First-principles data

* Cr3W5 (Im-3m): DFT (PBEsol) lowest Γ-point phonon frequency excluding acoustic modes (imaginary reported as negative) 109.3 cm-1
* NbPdPt (I4mm, No. 107): r2SCAN meta-GGA (remark: doubtful: differences from other cells or methods may come from unequal k-meshes, smearings or other settings) lowest Γ-point phonon frequency excluding acoustic modes (imaginary reported as negative) 125.8 cm-1
* MgZn3S3Se (Amm2), -1% biaxial strain in the (001) plane: r2SCAN meta-GGA lowest Γ-point phonon frequency excluding acoustic modes (imaginary reported as negative) 65.34 cm-1, average electronic part of the relative permittivity 5.201, directionally averaged long-wavelength refractive index 2.281
* HLaS (P-6m2, No. 187): DFT (PBEsol) lowest Γ-point phonon frequency excluding acoustic modes (imaginary reported as negative) 207.0 cm-1